DFT results

Ga4 Mn1 in #58 by SevenNet-0 (machine-learned potential) (remark: not the ground state) => unit cell volume 175.6 Å³, number of formula units Z 2
Zr2Nb2C3 in C2/m by PET-OMAD-S (machine-learned potential) => cell volume (Z = 2) 189.0 Å³
colquiriite lithium calcium aluminium fluoride by r²SCAN => unit cell volume (18 atoms) 207.9 Å³
Ca2 Cu1 Ni3 Si2 in #156 by r²SCAN => unit-cell volume 135.8 Å³, number of atoms in the cell 8
CdIn4P4S in R3m by r²SCAN+rVV10 => unit cell volume (hexagonal axes, Z = 3) 762.9 Å³
Al5 P4 Sb1 in #12 by GGA-PBEsol => conventional cell volume 347.9 Å³, number of formula units Z 2
Nb1 O4 V1 in #65 by GGA-PBEsol => cell volume 129.7 Å³, number of formula units Z 2
C<sub>4</sub>H<sub>6</sub>I<sub>2</sub>N<sub>2</sub>Zn in #63 by HSE06+D3(BJ) => volume of the conventional unit cell (Z = 4) 1005 Å³
Ce1 Ir1 Si1 in #109 by HSE12s => cell volume V 234.8 Å³, number of formula units Z 4
thallium metaniobate (TlNbO<sub>3</sub>) in #46 by GGA-PBEsol => volume of the unit cell 602.0 Å³, number of atoms in the cell 40, volume per atom 15.05 Å³
Ba2TaPt4Si3 in P-4m2 by r²SCAN+SOC => cell volume V 200.6 Å³, number of atoms in the cell 10
Fe2 Ni2 Pd3 in #8 by GGA-PBEsol => cell volume V 177.8 Å³, number of formula units Z 2, volume per atom 12.70 Å³